First-principles data

| compound | symmetry | system | method | result |
|---|---|---|---|---|
| Ag4Hg3Se9Sn2 | #1 | Pd on the Ag site (Pd_Ag) | the study of a defect (r²SCAN+rVV10, against HSE06's band edges) | E_f(defect) at E_F = (E_V + E_C)/2 for the most favorable chemical potentials 1.19 eV |
| pyrophyllite dehydroxylate (Al2O11Si4) | - | N on the O site (N_O), 2i site at (0.4, 0.18, 0.63), under the growth conditions most favorable for the defect | r²SCAN+rVV10 with HSE06 band edges | formation energy at the VBM for charge state 0 2.54 eV; formation energy at the VBM for charge state -1 4.76 eV |
| double perovskite Ca2LuNbO6 | - | - | HSE06 hybrid DFT | calculated band gap E_g 5.01 eV |
| CrV | #221 | - | r2SCAN meta-GGA | volume per atom 12.8 Å^3/atom |
| ordered Mg0.75Zn0.25Te | #215 | - | r²SCAN+rVV10 | G 15.1 GPa; modulus of elasticity in tension 40.3 GPa; Poisson's ratio 0.34; ρ_calc 4.20 g/cm³; bulk modulus B 41.5 GPa; universal anisotropy factor A_U 0.84 |
| B2CLaRh2 | #139 | - | r2SCAN meta-GGA | linear strain along a (%) per 1% increase in volume 0.34; Δc/c (%) per 1% ΔV/V 0.31 |
| AgCl6Cu2Pd | #2 | - | r²SCAN+U+rVV10 | ΔE_f -0.65 eV atom⁻¹ |
| CoRuSb4 | #10 | - | r2SCAN meta-GGA | stiffness matrix element C44 54.2 GPa; stiffness matrix element C55 116 GPa; stiffness matrix element C66 96.7 GPa; stiffness matrix element C15 -8.1 GPa; stiffness matrix element C25 -0.8 GPa; stiffness matrix element C35 8.0 GPa |
| elpasolite K2NaScF6 | Fm-3m | - | r2SCAN meta-GGA | calculated smallest direct band-gap energy E_g,dir 7.92 eV |
| BaCaPd2Al4 | Amm2 | - | r2SCAN meta-GGA | stiffness matrix element C44 23.3 GPa; stiffness matrix element C55 24.8 GPa; stiffness matrix element C66 56.3 GPa |
| TiAl(101)/LiTaO3(11−20) stack | - | - | r²SCAN+rVV10 | interlayer distance at the interface 2.00 Å |
| Ba2CaIn2As4 | C2/m | at 300 K | r²SCAN+rVV10 | wavenumber below which vibrational modes carry 50% of the heat current 36 cm^-1; wavenumber below which vibrational modes carry 90% of the heat current 93 cm^-1 |